glassy aluminum tin zinc oxide (Al<sub>0.39</sub>Sn<sub>0.32</sub>Zn<sub>0.29</sub>O<sub>1.515</sub>) was studied in r2SCAN+rVV10 (remark: a learned potential made the glass; this method failed its lab check; its conductivities tend to be low), where its k<sub>AF</sub> (T = 300 K) equals 0.840 W/mK and its thermal diffusivity coefficient at 300 K equals 0.336 mm²/s. Ag<sub>2</sub>Cl<sub>9</sub>FeRb<sub>3</sub> (P-3m1, #164) was studied in HSE06 hybrid DFT, where its highest Fe on-site moment magnitude within atom-centered spheres equals 4.06 μ_B, its highest Ag on-site moment magnitude within atom-centered spheres equals 0.16 μ_B and its highest Cl on-site moment magnitude within atom-centered spheres equals 0.12 μ_B. Within r2SCAN meta-GGA, HgLu<sub>3</sub>N (Pm-3m, #221) is found to have a calculated bandgap of 0.0 eV. Within r2SCAN+U shifted to the HSE06 gap, FeO<sub>6</sub>V<sub>2</sub> (P2<sub>1</sub>/c, #14) is found to have a long-wavelength index of refraction of 2.64, a clamped-ion dielectric permittivity ε(∞) of 6.98, a n(589 nm) of 2.98, an optical anisotropy Δn in the long-wavelength limit of 0.276, a refractive-index anisotropy at 589 nm of 0.486 and an absorption threshold for vertical transitions at α = 1 μm⁻¹ of 2.30 eV.